We ran r²SCAN on DyMnSi [#62] and found that its rigidity modulus is 58 GPa. When V2AlN [#194] is calculated with r²SCAN, the rigidity modulus is 134 GPa and the Young's modulus E is 318 GPa. When C4H5F2NO2 [#14] is calculated with r2SCAN+rVV10, the rigidity modulus is 8.3 GPa, the Young's modulus E is 21.3 GPa, the Poisson's ratio is 0.29, the crystal density is 1.87 g/cm^3, the bulk modulus −V(∂P/∂V) is 16.2 GPa and the A_U is 0.62. When Zn2GeS4 [I-4] is calculated with r²SCAN, the rigidity modulus is 31 GPa and the Young's modulus E is 77 GPa. We ran r²SCAN on Sc4Co2RhZn [#166] and found that its rigidity modulus is 58.7 GPa, its Young's modulus E is 148 GPa, its Poisson's ratio is 0.26, its crystal density is 5.81 g/cm^3, its bulk modulus −V(∂P/∂V) is 102 GPa and its A_U is 0.01. When Pd5AuAs2 [#71] is calculated with r²SCAN, the rigidity modulus is 27.2 GPa, the Young's modulus E is 76.7 GPa, the Poisson's ratio is 0.41, the crystal density is 11.1 g/cm^3, the bulk modulus −V(∂P/∂V) is 144 GPa and the A_U is 2.0. We ran r²SCAN on RhZn3 [#139] and found that its rigidity modulus is 58.1 GPa, its Young's modulus E is 154 GPa, its Poisson's ratio is 0.33, its crystal density is 9.24 g/cm^3, its bulk modulus −V(∂P/∂V) is 151 GPa and its A_U is 1.7. We ran r²SCAN on Ta3W [#71] and found that its rigidity modulus is 81 GPa and its Young's modulus E is 217 GPa. When K3P [P63/mmc] is calculated with r2SCAN+rVV10, the rigidity modulus is 8.3 GPa, the Young's modulus E is 21.3 GPa, the Poisson's ratio is 0.29, the crystal density is 1.80 g/cm^3, the bulk modulus −V(∂P/∂V) is 16.7 GPa and the A_U is 0.78. When YCo4Al [#187] is calculated with r²SCAN, the rigidity modulus is 61.7 GPa, the Young's modulus E is 161 GPa, the Poisson's ratio is 0.30, the crystal density is 6.83 g/cm^3, the bulk modulus −V(∂P/∂V) is 135 GPa and the A_U is 0.17. We ran r²SCAN on Y2Ni3Rh [R-3m] and found that its rigidity modulus is 47 GPa and its Young's modulus E is 125 GPa. When Sr3CuFe2O8 [Pmm2] is calculated with r2SCAN+U, the rigidity modulus is 71.9 GPa, the Young's modulus E is 184 GPa, the Poisson's ratio is 0.28, the crystal density is 5.53 g/cm^3, the bulk modulus −V(∂P/∂V) is 135 GPa and the A_U is 0.60.